DFT results

Al₂Si₄O₁₀(O₂) (#2) by r2SCAN+rVV10 → energy above the ground-state hull 82 meV per atom, cohesive energy (E_coh) 6.29 eV/atom, mass density 2.77 g/cm3
Y₂SbH₃ (#12) by r2SCAN → energy above the ground-state hull 28 meV per atom, cohesive energy (E_coh) 3.88 eV/atom, mass density 5.38 g/cm3, DFT+SOC formation energy -0.915 eV/atom
C₁₀H₂₈N₃₂O₈ (#2) by r2SCAN+rVV10 → energy above the ground-state hull 296 meV per atom, cohesive energy (E_coh) 4.24 eV/atom, mass density 1.81 g/cm3
TlPu2F7 (Cmmm) by r2SCAN → energy above the ground-state hull 108 meV per atom, cohesive energy (E_coh) 5.09 eV/atom, mass density 6.92 g/cm3, DFT+SOC formation energy -3.577 eV/atom
YNpO₄(OH)₂ (#2) by r2SCAN → energy above the ground-state hull 41 meV per atom, cohesive energy (E_coh) 5.49 eV/atom, mass density 5.67 g/cm3, DFT+SOC formation energy -2.500 eV/atom
Ag₅(BF₄)₂F₄ (#2) by r2SCAN → energy above the ground-state hull 14 meV per atom, cohesive energy (E_coh) 4.00 eV/atom, mass density 5.26 g/cm3
Fe₂PtI₈ (#12) by r2SCAN+U+rVV10 → energy above the ground-state hull 131 meV per atom, mass density 5.16 g/cm3, DFT+SOC formation energy -0.160 eV/atom
Rb₂NaInBi₂ (#72) by r2SCAN+rVV10 → energy above the ground-state hull 0.0 meV per atom, cohesive energy (E_coh) 2.28 eV/atom, mass density 5.31 g/cm3, DFT+SOC formation energy -0.523 eV/atom
TlFe₂AuBr₈ (#2) by r2SCAN+U+rVV10 → energy above the ground-state hull 93 meV per atom, mass density 4.95 g/cm3, DFT+SOC formation energy -0.543 eV/atom
CaPdO3 (P6322) by r2SCAN → energy above the ground-state hull 52 meV per atom, cohesive energy (E_coh) 4.58 eV/atom, mass density 4.77 g/cm3
Cs₃UI₂Cl₆ (#12) by r2SCAN+U → energy above the ground-state hull 98 meV per atom, mass density 3.47 g/cm3
Na₂Cm(CO₃)(PO₄) (#11) by r2SCAN → energy above the ground-state hull 47 meV per atom, cohesive energy (E_coh) 5.54 eV/atom, mass density 4.41 g/cm3, total moment μ_tot 0.00 μB per formula unit, DFT+SOC formation energy -2.463 eV/atom
Cs₂Ac₂PaSe₆ (#12) by r2SCAN+rVV10 → energy above the ground-state hull 43 meV per atom, cohesive energy (E_coh) 4.89 eV/atom, mass density 5.43 g/cm3, DFT+SOC formation energy -1.955 eV/atom
NaCuAlF₆ (#163) by r2SCAN → energy above the ground-state hull 25 meV per atom, cohesive energy (E_coh) 4.53 eV/atom, mass density 3.51 g/cm3
Cs2Li2GeO4 (P-1) by r2SCAN → energy above the ground-state hull 0.0 meV per atom, cohesive energy (E_coh) 4.17 eV/atom, mass density 4.59 g/cm3
BaLaAgTeSe₂ (#63) by r2SCAN+rVV10 → energy above the ground-state hull 40 meV per atom, cohesive energy (E_coh) 4.65 eV/atom, mass density 5.91 g/cm3, DFT+SOC formation energy -1.730 eV/atom